Calculated properties

Crystal; Symmetry; Theory; Result
langbeinite-type Cs2Mg2W3O12; -; r²SCAN+U, scaled to measurement; energy of Mn²⁺'s emission from r2SCAN+U 1.87 eV
Al2RuVO6; P1, triclinic; r²SCAN+U; "largest atomic moment 1.47 μB; magnetisation 0.13 T; size of the spin polarisation at Fermi level 100 %; lead of parallel spins over the best other order 10 meV per magnetic atom"
HgCd2Te3; Cc, monoclinic; r²SCAN+rVV10 and r²SCAN; "elastic constant (C11) 64.8 GPa; elastic constant (C12) 33.9 GPa; elastic constant (C13) 30.1 GPa; elastic constant (C22) 64.9 GPa; elastic constant (C23) 30.1 GPa; elastic constant (C33) 69.0 GPa"
Fe2As; P4/nmm, tetragonal; r²SCAN+rVV10; "isotropic shear modulus 32.5 GPa; isotropic Young's modulus 88.8 GPa; isotropic Poisson's ratio 0.367; elastic constant C11 151 GPa; elastic constant C12 77.3 GPa; elastic constant C13 88.4 GPa"
MnPd7As2Te2; I4/mmm, tetragonal; r2SCAN; calculated band gap 0.00 eV
Sc4HfP5; Immm, orthorhombic; r2SCAN; volume 18.5 Å³ per atom
C10H14Br2Ru; P-1, triclinic; r²SCAN+rVV10; "energy above hull 58 meV/atom; cohesive energy 4.57 eV/atom; density 2.38 g/cm³"
Ca6BiO8; Fm-3m, cubic; r2SCAN; states at Fermi level with spin-orbit coupling 0.21 per eV per atom